Calculated properties

Task: estimate the r2SCAN result for a neutral O vacancy in α-AgGaO2 in R-3m (O-rich).
Answer: defect formation energy 4.07 eV

Task: estimate the LDA result for a neutral Mo vacancy in MgMoO4 in Cmcm (36-atom cell, from the pure elements) (remark: doubtful: it includes the strain energy of another functional's geometry).
Answer: defect formation energy 12.37 eV

Q: What does PBEsol give for Ar_i× in tetragonal Ta4Ni5Sn5 in I-4, no. 82 (28-atom cell, from the pure elements)?
A: The defect formation energy is 3.85 eV.

Task: estimate the MACE-MPA-0 (machine-learned potential) result for As_i× in tetragonal CaCu6As2 in P4/mmm, no. 123 (36-atom cell, from the pure elements).
Answer: defect formation energy 1.10 eV